GGA-PBEsol predicts that LaLiS2 (I41/amd) has a lowest zone-center optical phonon frequency (negative if imaginary) of 57.31 cm⁻¹, an average electronic part of the relative permittivity of 6.056, a directionally averaged long-wavelength refractive index of 2.461 and a double refraction (n_e − n_o) of -0.042. r2SCAN+rVV10 gives Mg2SrAs2 (P-3m1) an elastic shear modulus of 40.7 GPa, a modulus of elasticity in tension of 97.3 GPa, a Poisson ratio of 0.20, a density ρ of 3.83 g/cm^3, a modulus of hydrostatic compression of 53.4 GPa and a universal elastic anisotropy (A_U) of 0.09. r2SCAN+rVV10 predicts that Fm-3m Ag(110) on Pbam Bi2Al4O9(100) (remark: this method failed a lab check: work of separation) has an interface separation energy of 0.846 J m⁻². r²SCAN predicts that YGa (Pm-3m) has a CIE 1976 lightness of 83, a CIELAB a* of 1, a CIE 1976 b* coordinate of -3 and a C*_ab of 3. r2SCAN+rVV10 predicts that the CaTiO3 (010) (Pnma)/BaSrTi2O6 (110) (I4mm) [perovskite (100)] interface has an interface separation energy of 2.79 J m⁻², a shortest nearest-neighbour distance across the interface of 1.91 angstrom and an interface dipole of -2.22 eV. HSE gives InScO2 (P63/mmc) a theoretical direct band gap of 0.948 eV and a hole effective mass (harmonic mean over directions) of 0.249 m₀. r²SCAN predicts that Zn2Au4CuY (R-3m) has a bare plasma frequency ω_pl of 6.00 eV, a r.m.s. Fermi speed of 8.12 ×10⁵ m/s, a ρ_0λ product of 11.8 ×10⁻¹⁶ Ω m², a lowest Drude plasma frequency of 4.21 eV, a largest intraband plasma frequency of 6.72 eV and a ρ_0λ along the best axis of 9.65 ×10⁻¹⁶ Ω m². r2SCAN with HSE06 band edges gives a Co3Sc gate electrode on amorphous ZrO2 (remark: a learned potential made the glass; doubtful) a p-SBH of 4.114 eV. r²SCAN gives AlLi4AsO6 (C2) an electron band mass of 0.77 m₀. r2SCAN + SOC predicts that GaKF4 (Cmcm) has a spin splitting ΔE_VB of 0.00 meV, a valence-band spin-splitting coefficient α of 0.00 eV Å, a conduction-band spin splitting of 0.00 meV and a linear spin-splitting coefficient of the conduction band of 0.00 eV Å. r2SCAN+rVV10 gives La4Sb2AsS (P2/m) a CIE 1976 lightness of 63, a CIELAB a* of 0.00, a CIE 1976 b* coordinate of -4 and a C*_ab of 4. r²SCAN gives the point defect Cl_i in a-HfSiO4 (arithmetic mean over sites) (remark: the same calculation in HSE06 failed its lab check; a learned potential made the glass) an ε(+/0) − E_v of 0.86 eV, an ε(0/-) − E_v of 0.51 eV and an ε(+/-) − E_v of 0.69 eV. r2SCAN with HSE06 band edges predicts that O on As's site in CdAl4As4Se (R3m) (site 3a at 0 0 0.05) has an ε(+/-) − E_v of 1.17 eV and an E_c − ε(+/-) of 1.07 eV. r²SCAN predicts that InZn4Sr2Ge3 (P-4m2) has a mean atoms-in-molecules (AIM) charge on Sr of 1.38 e, a mean atoms-in-molecules (AIM) charge on Zn of 0.00 e, a mean atoms-in-molecules (AIM) charge on In of -0.13 e and a mean atoms-in-molecules (AIM) charge on Ge of -0.87 e. HSE predicts that NpCeLa2N4 (P2/m) has a theoretical electronic band gap of 0.00 eV. r²SCAN gives ZnCu2La (R-3m) a bandwidth of hyperbolic dispersion of 0.00 eV and an average imaginary part of the interband relative permittivity (800–2500 nm) of 34. r²SCAN gives B2CS (I-42d) (remark: signs depend on the cell's orientation) a purely electronic Pockels coefficient r63 of 0.44 pm/V and a purely electronic Pockels coefficient r41 of 0.48 pm/V. r²SCAN gives Sr3Al2N4 (Pnna) a volume per atom of 15.7 Å^3/atom. r2SCAN+rVV10 gives amorphous Ge31Si27B23P19 oxide (remark: a learned potential made the glass; the cells have voids) a longitudinal sound velocity of 4.65 km/s and a shear-wave velocity V_S of 2.69 km/s. HSE gives Sr2SBr2 (P-3m1) a theoretical electronic band gap of 4.55 eV. r2SCAN+rVV10 shifted to the HSE06 gap predicts that Na2SnGeBr6 (R3) has a long-wavelength index of refraction of 2.04, an ε_∞ of 4.14, a refractive index at a wavelength of 589 nm of 2.15, a long-wavelength birefringence of 0.005, an optical anisotropy Δn (589 nm) of 0.010 and an Abbe number V_d of 11. r²SCAN predicts that Sn2ZnBeAs4 (I-4) has a heat of formation of -0.25 eV/atom. r²SCAN gives BaAu2O4 (I41/a) an rms displacement of Ba along c at 298 K of 0.088 angstrom, an rms displacement of Ba perpendicular to c at 298 K of 0.091 angstrom, an rms displacement of Au along c at 298 K of 0.062 angstrom, an rms displacement of Au perpendicular to c at 298 K of 0.076 angstrom, an rms displacement of O along c at 298 K of 0.080 angstrom and an rms displacement of O perpendicular to c at 298 K of 0.098 angstrom. r²SCAN predicts that CaMg2Pd2Sn2 (R-3m) has a Pd 4d orbital occupancy per atom of 9.5, an occupied Pd 4d band centre relative to E_F of -3.01 eV, a Sn 5s orbital occupancy per atom of 1.6, an occupied Sn 5s band centre relative to E_F of -7.33 eV, a Sn 5p orbital occupancy per atom of 3.6 and an occupied Sn 5p band centre relative to E_F of -2.29 eV. r2SCAN+D3(BJ) gives VSb2 (I4/mcm) (-2% equibiaxial strain in (110)) an average DOS within approximately ±0.2 eV of the Fermi level of 0.660 states/eV per atom, an energy difference ΔE with respect to the unstrained lattice of 12.83 meV/atom and an avg. in-plane stress (+ = tension) of -5.463 GPa. HSEsol gives WSc2N4 (Pnma) a theoretical electronic band gap of 3.09 eV. r²SCAN gives GaRu3Hf2 (P4/mmm) a resistivity–mean free path product along the worst axis of 15.1 ×10⁻¹⁶ Ω m². r2SCAN+rVV10 predicts that a-Al–Ti–O (33.9 at.% Al, 5.1 at.% Ti and 61 at.% O) (remark: a learned potential made the glass) has a high-frequency dielectric constant of 3.13 and a total static dielectric constant of 10.4. r2SCAN+rVV10 gives Sn2P2Se6 (P21/c) an rms displacement of Sn along the a axis at 298 K of 0.146 angstrom, a root mean square displacement (RMSD) of Sn along the crystallographic b axis at 298 K of 0.171 angstrom, an rms displacement of Sn along c at 298 K of 0.177 angstrom, an rms displacement of P along the a axis at 298 K of 0.102 angstrom, a root mean square displacement (RMSD) of P along the crystallographic b axis at 298 K of 0.107 angstrom and an rms displacement of P along c at 298 K of 0.109 angstrom. mBJ gives ReLaRb2N4 (I-4) (at the lattice parameters of K2LaReN4) a theoretical electronic band gap of 3.04 eV. r²SCAN gives La2SnSi (Amm2) a mean atoms-in-molecules (AIM) charge on La of 1.27 e, a mean atoms-in-molecules (AIM) charge on Sn of -1.19 e and a mean atoms-in-molecules (AIM) charge on Si of -1.34 e. r²SCAN predicts that In3Au2 (P-3m1) has a heat of formation of -0.23 eV/atom.